Nb$_4$AlC$_2$ (No. 63)
functional: derived from r²SCAN and from the RPA on formation and cohesion (on r²SCAN's orbitals)
disagreement between the RPA's formation energy and the functional's: 0.001 eV per atom